{"formula": "amorphous Zr₀.₁₈₁₈Al₀.₁₈₁₈O₀.₆₃₆₄", "case": "Cl in an interstitial position, avg. over sites", "xc": "DFT-HSE06", "remark": "this method failed its lab check; a learned potential made the glass", "effective U for charge state 0 [eV]": -0.92}
{"formula": "amorphous Al₀.₅N₀.₅", "case": "interstitial Al, avg. over sites", "xc": "DFT-HSE06", "remark": "this method failed its lab check in oxides; a learned potential made the glass; only 3 of 6 sites gave a value", "effective U for charge state +2 [eV]": -0.11}
{"formula": "amorphous Al₀.₄O₀.₆", "case": "Si on the Al site, avg. over sites", "xc": "DFT-HSE06", "remark": "this method failed its lab check; a learned potential made the glass", "effective U for charge state 0 [eV]": -1.13}
{"formula": "amorphous MgAl2O4", "case": "Ge on Al's site, mean over sites", "xc": "DFT-HSE06", "remark": "this method failed its lab check; a learned potential made the glass", "effective U for charge state 0 [eV]": -0.96}
{"formula": "amorphous Al₀.₂₅Si₀.₁₂₅O₀.₆₂₅", "case": "Cu on the Al site, avg. over sites", "xc": "DFT-HSE06", "remark": "this method failed its lab check; a learned potential made the glass; HSE06 spreads holes too much in silica; only 3 of 6 sites gave a value", "effective U for charge state -1 [eV]": 2.69}
{"formula": "amorphous Hf₀.₃₃₃₃O₀.₆₆₆₇", "case": "vacant Hf site, avg. over sites", "xc": "DFT-HSE06", "remark": "this method failed its lab check; a learned potential made the glass", "effective U for charge state -3 [eV]": -0.76}
{"formula": "amorphous Si2N2O", "case": "O on N's site, mean over sites", "xc": "DFT-HSE06", "remark": "this method failed its lab check in oxides; a learned potential made the glass; only 3 of 6 sites gave a value", "effective U for charge state 0 [eV]": -1.32}
{"formula": "amorphous Si–N (42.9 at.% Si and 57.1 at.% N)", "case": "Sb on the Si site, avg. over sites", "xc": "DFT-HSE06", "remark": "this method failed its lab check in oxides; a learned potential made the glass", "effective U for charge state 0 [eV]": -0.06}